- UVO5 (space group Pbcm): r2SCAN+U maximum phonon frequency 1076 cm⁻¹, frequency of the highest longitudinal optical (LO) mode at the Γ point 1046 cm⁻¹, ⟨ωph⟩ 356 cm⁻¹, first-moment Debye temperature 683 K, maximum phonon gap 186 cm⁻¹, zero-point vibrational energy 66.2 meV/atom
- monoclinic MnGe2F6 (space group No. 14), (10-1) facet, terminated by F over F and F: r2SCAN+U surface energy 0.35 J/m²
- LaRhC2 (space group P41), (001) surface, ending in half a plane of La over Rh: r2SCAN work function Φ 2.26 eV
- tetragonal CoAlGe (space group No. 129), (110) in-plane biaxial strain of -1%: OFR2 D(E) averaged from about 0.2 eV below to about 0.2 eV above EF 0.360 states/eV per atom, DOS spin polarization near EF 35.58 %, max. atomic spin moment ms 0.520 μ_B, strain energy -4.455 meV/atom, mean in-plane stress (negative in compression) -3.313 GPa
- BaAgAsSe3 (space group C2/m): r2SCAN+rVV10 energy above the ground-state hull 78 meV/atom, cohesive energy 3.63 eV per atom, ρ 5.53 g/cc
- orthorhombic Ti4NiC2 (space group No. 63): r2SCAN Ti 3d PDOS per atom integrated over occupied states 2.8, band center ε_3d − EF of occupied Ti states -2.21 eV, Ni 3d PDOS per atom integrated over occupied states 8.8, band center ε_3d − EF of occupied Ni states -2.53 eV, C 2p PDOS per atom integrated over occupied states 3.4, band center ε_2p − EF of occupied C states -3.24 eV
- orthorhombic CaY2S4 (space group No. 62), Y-on-Ca antisite defect (Y_Ca), under the most favorable growth conditions for the defect: r2SCAN with HSE06 band edges (remark: further charges may be stable) defect formation energy E^f for a mid-gap Fermi level -1.23 eV
- tetragonal ZrCoGa5 (space group No. 123): r2SCAN mean atomic volume 15.9 Å³ per atom
- orthorhombic CsUPuO6 (space group No. 74): r2SCAN+U Cs 5p PDOS per atom integrated over occupied states 5.9, mean energy of the filled cesium 5p states measured from the valence band edge -7.22 eV, U 6d PDOS per atom integrated over occupied states 1.7, mean energy of the filled uranium 6d states measured from the valence band edge -3.57 eV, U 5f PDOS per atom integrated over occupied states 2.4, mean energy of the filled uranium 5f states measured from the valence band edge -2.28 eV
- film of La0.7Al0.3O0.91N0.39 on Ge: dielectric-dependent PBE0 (remark: a learned potential made the glass; this method failed its lab check) calculated band-gap energy of the gate insulator 3.616 eV
- Hf3Pd on amorphous HfO2: r2SCAN (remark: a learned potential made the glass) Φm of the separated electrode 3.599 eV, unrelaxed work of separation 3.853 J/m²
- MgGaAlO4 (space group P4122): r2SCAN single-axis rms displacement u_rms (Mg, 298 K) 0.064 Å, single-axis rms displacement u_rms (Ga, 298 K) 0.057 Å, single-axis rms displacement u_rms (Al, 298 K) 0.056 Å, single-axis rms displacement u_rms (O, 298 K) 0.063 Å
- triclinic C4H6F4Li2N2O11S4 (space group No. 2): r2SCAN+rVV10 mean Bader charge on fluorine atoms -0.72 e
- AgZnCo2F8 (space group Cmmm): r2SCAN+U (remark: without LO-TO splitting) highest-frequency Γ mode without LO–TO splitting 493 cm⁻¹
- monoclinic K3AcNp2Se6 (space group No. 12): r2SCAN+rVV10 shifted to the HSE06 gap refractive index in the long-wavelength limit 2.34, ε∞ 5.46, refractive index n (λ = 589 nm) 2.67, static electronic birefringence 0.287, Δn(589 nm) 0.685, direct optical absorption onset E_onset at 1 μm⁻¹ 1.77 eV
- tetragonal LaZn2Ga2 (space group No. 139): r2SCAN plasma frequency 5.06 eV, root-mean-square Fermi velocity 8.55 ×10⁵ m/s, product of resistivity and mean free path 17.1 ×10⁻¹⁶ Ω m², smallest intraband plasma frequency 4.85 eV, max. plasma freq. 5.15 eV, ρ × λ (best axis) 16.6 ×10⁻¹⁶ Ω m²